In2CS [I-42d], +4.5% uniaxial strain along [110]; WC; atomic volume 20.7 Å3/atom
cubic LiIr2Si [Fm-3m, cubic]; rMS-RPBEl; atomic volume 12.0 Å3/atom
trigonal KTlZrF6 [P-31c, trigonal]; r2SCAN meta-GGA; atomic volume 19.8 Å3/atom
tetragonal LaOs2Al2B [P4/mmm, tetragonal]; PET-OMat-S (machine-learned potential); atomic volume 17.0 Å3/atom